r²SCAN predicts that Y$_{4}$B in Cmcm has a conventional cell volume (120 atoms) of 3287 Å³ and a volume per atom of 27.39 Å³. r²SCAN+U predicts that FeNbI$_{6}$ in C2 has a conventional cell volume (Z = 2) of 627.5 Å³. PET-MAD-S 1.6 (machine-learned potential) predicts that ZrO$_{2}$ in Pbcn has a conventional cell volume (Z = 4) of 149.6 Å³. SCAN+rVV10 gives ordered HgS$_{0.5}$Se$_{0.5}$ in P$\bar{4}$m2 a conventional cell volume of 108.6 Å³ and a number of atoms in the cell of 4.